Calculated properties

Task: estimate the r²SCAN result for monoclinic AgBaO3Y in P2_1/m.
Answer: Fröhlich α (electrons) 2.36, electron-polaron binding energy E_b 122 meV, electron polaron effective mass 1.2 m_e and mean longitudinal optical phonon energy 50 meV

Task: estimate the r²SCAN result for monoclinic AuGa3Y3 in C2/m.
Answer: ε_1 at 633 nm -0.50 and imaginary part of the relative permittivity at 633 nm 14

Task: estimate the r2SCAN+rVV10 with HSE06 band edges result for a substitutional chlorine impurity at the oxygen site in monoclinic O3SnTi in P2_1/m (Wyckoff position 2e (0.81, 0.25, 0.33), at the chemical potential limit most favorable to the defect).
Answer: formation energy E_f of the defect with charge 0 for a Fermi level at the top of the valence band 1.62 eV and formation energy E_f of the defect with charge -1 for a Fermi level at the top of the valence band 4.22 eV

Q: What does r2SCAN+rVV10 give for tetragonal Br5Tl3Zn in I4/mcm?
A: The energy above the convex hull is 0.0 meV atom⁻¹, the cohesive energy is 2.79 eV/atom, the mass density is 6.48 g/cc and the formation energy with SOC is -0.933 eV/atom.